Calculated properties

formula; symmetry; theory; shear modulus [GPa]; Young's modulus [GPa]
Na3InZrSiO4(PO4)2; Cc; DFT-r2SCAN; 47; 119